Simulation summary

Crystal & Symmetry & Theory & Result \\
\hline
CsHg5Cl11 & C2/m & HSE06 & calculated minimum direct band gap 4.18 eV; calculated band-gap energy (incl. SOC) 3.90 eV; calculated minimum vertical band gap in the presence of SOC 4.15 eV \\
InTaO2F2 & P4/mmm & HSE06 & calculated minimum direct band gap 4.23 eV; calculated band-gap energy (incl. SOC) 3.09 eV; density 6.08 g/cc; energy relative to competing phases 99 meV/atom \\
GdRuO4 & C2/c & HSE06 & calculated minimum direct band gap 2.27 eV \\
C15H9NO4S & P-1 & HSE06 & calculated minimum direct band gap 3.29 eV; calculated band-gap energy (incl. SOC) 3.16 eV \\
BaAgI3 & C2/m & HSE06 & calculated minimum direct band gap 3.79 eV; calculated band-gap energy (incl. SOC) 3.56 eV; calculated minimum vertical band gap in the presence of SOC 3.56 eV \\
RbPaOCl4 & C2/m & HSE06 & calculated minimum direct band gap 4.60 eV; calculated band-gap energy (incl. SOC) 4.20 eV; calculated minimum vertical band gap in the presence of SOC 4.42 eV \\
C20H10N4O2 & P-1 & HSE06 & calculated minimum direct band gap 1.83 eV; calculated band-gap energy (incl. SOC) 1.83 eV \\
CuAuSe3S & P21/m & HSE06 & calculated minimum direct band gap 1.20 eV; calculated band-gap energy (incl. SOC) 0.62 eV; calculated minimum vertical band gap in the presence of SOC 1.22 eV \\
C14H24AuKN2O6S2 & P-1 & r²SCAN+rVV10 & calculated minimum direct band gap 3.86 eV; calculated band-gap energy (incl. SOC) 3.78 eV \\
CsCd2ScBr8 & C2/m & HSE06 & calculated minimum direct band gap 3.74 eV; calculated band-gap energy (incl. SOC) 3.41 eV \\
BaP & C2/m & HSE06 & calculated minimum direct band gap 0.36 eV; calculated band-gap energy (incl. SOC) 0.36 eV; calculated minimum vertical band gap in the presence of SOC 0.36 eV \\
C16H11ClOSe & P-1 & HSE06 & calculated minimum direct band gap 3.75 eV; calculated band-gap energy (incl. SOC) 3.67 eV \\
BaGa2SnS6 & C2/c & HSE06 & calculated minimum direct band gap 1.29 eV; calculated band-gap energy (incl. SOC) 1.26 eV; calculated minimum vertical band gap in the presence of SOC 1.26 eV \\
K5AsS4F2 & Amm2 & HSE06 & calculated minimum direct band gap 3.18 eV; calculated band-gap energy (incl. SOC) 3.18 eV \\
LaAgSnTe3 & Cmcm & HSE06 & calculated minimum direct band gap 1.56 eV; calculated band-gap energy (incl. SOC) 0.83 eV; calculated minimum vertical band gap in the presence of SOC 1.44 eV \\
MgCdZn2Te4 & I-4 & HSE06 & calculated minimum direct band gap 2.29 eV; calculated band-gap energy (incl. SOC) 1.99 eV \\